[r2SCAN meta-GGA] Y6Rh2Ga (Immm): electron occupation of the 4p subshell per gallium atom = 2.6, gallium 4p band centre (filled states only, Fermi level at zero) = -1.71 eV
[r2SCAN+U] HgCrF₅ (C2/c, #15): electron occupation of the 5d subshell per mercury atom = 9.9, mean energy of the filled mercury 5d states measured from the valence band edge = -4.53 eV, electron occupation of the 3d subshell per chromium atom = 3.8, mean energy of the filled chromium 3d states measured from the valence band edge = -2.04 eV, electron occupation of the 2p subshell per fluorine atom = 5.7, mean energy of the filled fluorine 2p states measured from the valence band edge = -3.60 eV
[r2SCAN meta-GGA] Ti₄CAs₂P (P3̄m1, #164): electron occupation of the 3d subshell per titanium atom = 2.9, titanium 3d band centre (filled states only, Fermi level at zero) = -2.54 eV, electron occupation of the 2p subshell per carbon atom = 3.4, carbon 2p band centre (filled states only, Fermi level at zero) = -3.06 eV, electron occupation of the 4s subshell per arsenic atom = 1.6, arsenic 4s band centre (filled states only, Fermi level at zero) = -11.22 eV
[r2SCAN meta-GGA] ZrNi4In (F-43m): electron occupation of the 5p subshell per indium atom = 2.5, indium 5p band centre (filled states only, Fermi level at zero) = -3.91 eV
[r2SCAN+U+rVV10] VO2Te (C2/m): electron occupation of the 3d subshell per vanadium atom = 2.9, vanadium 3d band centre (filled states only, Fermi level at zero) = -4.07 eV, electron occupation of the 2p subshell per oxygen atom = 4.9, oxygen 2p band centre (filled states only, Fermi level at zero) = -4.48 eV, electron occupation of the 5s subshell per tellurium atom = 1.9, tellurium 5s band centre (filled states only, Fermi level at zero) = -11.12 eV
[r2SCAN+rVV10] CsK₂OsBr₈ (P2/m, #10): electron occupation of the 4p subshell per bromine atom = 5.4, bromine 4p band centre (filled states only, Fermi level at zero) = -2.62 eV
[r2SCAN+rVV10] C10H9CuN2O8 (P-1): electron occupation of the 2p subshell per nitrogen atom = 3.0, mean energy of the filled nitrogen 2p states measured from the valence band edge = -6.63 eV, electron occupation of the 1s subshell per hydrogen atom = 0.4, mean energy of the filled hydrogen 1s states measured from the valence band edge = -8.55 eV, electron occupation of the 3d subshell per copper atom = 9.7, mean energy of the filled copper 3d states measured from the valence band edge = -1.44 eV
[r2SCAN meta-GGA] Fe₆Co (R3̄, #148): electron occupation of the 3d subshell per iron atom = 6.8, iron 3d band centre (filled states only, Fermi level at zero) = -2.37 eV, electron occupation of the 3d subshell per cobalt atom = 7.7, cobalt 3d band centre (filled states only, Fermi level at zero) = -2.68 eV
[r2SCAN+rVV10] needle-like strontium hafnium selenide: electron occupation of the 5d subshell per hafnium atom = 2.6, electron occupation of the 4p subshell per selenium atom = 4.9, mean energy of the filled selenium 4p states measured from the valence band edge = -2.68 eV
[r2SCAN meta-GGA] TiAu₈Al₂ (C2/m, #12): electron occupation of the 3d subshell per titanium atom = 2.8, titanium 3d band centre (filled states only, Fermi level at zero) = -2.16 eV, electron occupation of the 5d subshell per gold atom = 9.7, gold 5d band centre (filled states only, Fermi level at zero) = -4.97 eV, electron occupation of the 3p subshell per aluminum atom = 2.5, aluminum 3p band centre (filled states only, Fermi level at zero) = -4.48 eV
[r2SCAN meta-GGA] Sr₃Lu₄O₉ (R3, #146): electron occupation of the 5d subshell per lutetium atom = 1.3, mean energy of the filled lutetium 5d states measured from the valence band edge = -2.37 eV, electron occupation of the 4f subshell per lutetium atom = 14, mean energy of the filled lutetium 4f states measured from the valence band edge = -1.56 eV, electron occupation of the 2p subshell per oxygen atom = 5.1, mean energy of the filled oxygen 2p states measured from the valence band edge = -1.79 eV
[r2SCAN+rVV10] K₂NaSnAs₂ (Ibam, #72): electron occupation of the 3p subshell per potassium atom = 6.0, potassium 3p band centre (filled states only, Fermi level at zero) = -15.60 eV, electron occupation of the 5s subshell per tin atom = 1.6, tin 5s band centre (filled states only, Fermi level at zero) = -7.17 eV, electron occupation of the 5p subshell per tin atom = 2.2, electron occupation of the 4s subshell per arsenic atom = 1.7
[r2SCAN meta-GGA] TiVCP (P6₃mc, #186): electron occupation of the 3d subshell per titanium atom = 2.9, titanium 3d band centre (filled states only, Fermi level at zero) = -2.96 eV, electron occupation of the 3d subshell per vanadium atom = 3.9, vanadium 3d band centre (filled states only, Fermi level at zero) = -2.82 eV, electron occupation of the 2p subshell per carbon atom = 3.3, carbon 2p band centre (filled states only, Fermi level at zero) = -3.91 eV
[r2SCAN meta-GGA] Ca₄Au₉Al₁₃ (P6̄m2, #187): electron occupation of the 5d subshell per gold atom = 9.6, gold 5d band centre (filled states only, Fermi level at zero) = -5.81 eV, electron occupation of the 3p subshell per aluminum atom = 2.5, aluminum 3p band centre (filled states only, Fermi level at zero) = -3.64 eV